First-principles data

Formula; Symmetry; Theory; Result
Sr2CuMn3P4; P-4m2; DFT (r2SCAN); "cell volume 189.7 Å³; number of atoms in the cell 10"
BaZn2BiP; F222; hybrid DFT (HSE06); "cell volume 493.5 Å³; number of formula units Z 4"
sinoite (Si₂N₂O); -; MACE-MPA-0 (machine-learned potential); "cell volume 243.9 Å³; number of atoms in the cell 20"
KAlTe2; P212121; HSEsol; "cell volume 560.5 Å³; number of formula units Z 4"